O (Cmcm) by PET-OMAD-S+D3(BJ) (machine-learned potential) (remark: doubtful: it relaxed to a cell whose proportions differ from the given one's by over 8%) => unit cell volume 105.7 Å³, number of atoms in the cell 8, volume per atom 13.21 Å³
CrB-type NbB by DFT (PBE) => unit cell volume 91.96 Å³, number of atoms in the cell 8
Pd6Ag7Hg (C2) by DFT (PBEsol) => unit cell volume (Z = 2) 444.3 Å³
Ba3CaPd2O6 (C2) by DFT (r2SCAN) => unit cell volume 396.0 Å³, number of formula units Z 2, volume per atom 16.50 Å³